Calculations on silver lanthanum double molybdate (No. 82) (+1.5% biaxial strain parallel to (001)) with DFT (PBEsol) yield a lowest ω_opt(Γ) (< 0 if imaginary) of 66.83 1/cm, an average high-frequency dielectric constant of 4.976, a directionally averaged long-wavelength refractive index of 2.231 and a birefringence n∥ − n⊥ relative to the optic axis of -0.035.
With r2SCAN meta-GGA, we obtain for a (0001)-oriented surface of InNi5La (No. 194) a workfunction of 2.82 eV.
Calculations on Cu2AgCsSe2 (No. 12) with r2SCAN+rVV10 yield an effective mass of electrons of 0.60 mₑ.
Calculations on ditungsten trinitride (No. 8) with r2SCAN+rVV10 yield a bulk modulus K of 293 GPa.